Crystal	Space group	Functional	Formation energy from the elements [eV atom⁻¹]
LiMgP	Pnma, #62	r2SCAN	-0.89
PbSe2Zn	Cm, #8	r2SCAN	-0.63
K6Li4Ba5Mg5H30	R-3m	r2SCAN	-0.46
Fe3Zn4	P6_3/m, #176	r2SCAN	0.02